Computed values

## monoclinic Cs6Au3H2Br (C2/m)
r2SCAN+rVV10 results
principal EFG component V_zz at the H site: 0.017 ×10²¹ V/m²
asymmetry parameter η of the H EFG tensor: 0.87
magnitude of the H quadrupole coupling constant: 0.0012 MHz
highest H NQR frequency: 0.0011 MHz
principal EFG component V_zz at the Br site: 1.22 ×10²¹ V/m²
asymmetry parameter η of the Br EFG tensor: 0.37

## tetragonal C12H16AgBF4N4O2 (P-4)
r2SCAN+rVV10 results
principal EFG component V_zz at the Ag site: -4.05 ×10²¹ V/m²
asymmetry parameter η of the Ag EFG tensor: 0.00
principal EFG component V_zz at the B site: 0.00 ×10²¹ V/m²
principal EFG component V_zz at the O site: -19.1 ×10²¹ V/m²
asymmetry parameter η of the O EFG tensor: 0.82
magnitude of the O quadrupole coupling constant: 11.9 MHz

## tetragonal CsAcTe4 (P4/nbm)
r2SCAN+rVV10 results
principal EFG component V_zz at the Cs site: -4.43 ×10²¹ V/m²
asymmetry parameter η of the Cs EFG tensor: 0.00
magnitude of the Cs quadrupole coupling constant: 0.367 MHz
highest Cs NQR frequency: 0.079 MHz
principal EFG component V_zz at the Ac site: 3.09 ×10²¹ V/m²
asymmetry parameter η of the Ac EFG tensor: 0.00

## orthorhombic WRuPd (Cmcm)
DFT-r2SCAN results
principal EFG component V_zz at the Pd site: -5.45 ×10²¹ V/m²
asymmetry parameter η of the Pd EFG tensor: 0.88
magnitude of the Pd quadrupole coupling constant: 86.9 MHz
highest Pd NQR frequency: 23.4 MHz